Calculated properties

MoWSe6 in C2/m was studied in r²SCAN, where its unit-cell volume equals 709.1 Å³, its number of formula units Z equals 4 and its volume per atom equals 22.16 Å³.
Within r²SCAN, Fe5Co in Cmmm is found to have a unit cell volume of 138.2 Å³ and a number of atoms in the cell of 12.
Within PBE+D3(BJ), Pt5SSe5Te4 in P3m1 is found to have a cell volume V of 315.7 Å³ and a number of formula units Z of 1.
NiTh in Pnma was studied in r²SCAN, where its unit cell volume equals 342.7 Å³ and its number of atoms in the cell equals 16.
Within r²SCAN, AlBO3 in Cc is found to have a unit cell volume of 311.6 Å³ and a number of atoms in the cell of 40.
Within MACE-MPA-0 (machine-learned potential), TiNiSi in F-43m is found to have a unit cell volume of 173.3 Å³ and a number of atoms in the cell of 12.
MnCaSi2O6 in R-3 was studied in r2SCAN+rVV10, where its unit-cell volume (hexagonal axes, Z = 3) equals 374.4 Å³.
Li2RbPSe4 in I-42m was studied in GGA-PBEsol, where its unit-cell volume equals 402.1 Å³ and its number of atoms in the cell equals 16.
Within r²SCAN, CrScC2 in P63/mmc is found to have a unit cell volume of 83.20 Å³ and a number of atoms in the cell of 8.
Within GGA-PBEsol, HgK2O2 in I4/mmm is found to have a unit cell volume of 211.3 Å³ and a number of atoms in the cell of 10.
Within PET-OMat-S (machine-learned potential), AlMo3 in Immm is found to have a unit cell volume (8 atoms) of 124.3 Å³ and a volume per atom of 15.54 Å³.
Within MACE-MPA-0 (machine-learned potential), GeSc2Te4 in I-4m2 is found to have a unit cell volume of 414.7 Å³, a number of atoms in the cell of 14 and a volume per atom of 29.62 Å³.
ReSSe in R3m was studied in PBE+D3(BJ), where its conventional cell volume (hexagonal axes) equals 160.9 Å³ and its number of atoms in the cell equals 9.
Within GGA-PBEsol, InTl2Mo3Hf6 in Cmmm is found to have a volume of the unit cell (24 atoms) of 471.1 Å³ and a volume per atom of 19.63 Å³.
Within vdW-DF3-opt2, Ca3SCl in P-3m1 is found to have a volume of the unit cell (10 atoms) of 298.6 Å³.
Within r²SCAN, PbSnTeSe in Pmm2 is found to have a unit cell volume of 253.8 Å³ and a number of atoms in the cell of 8.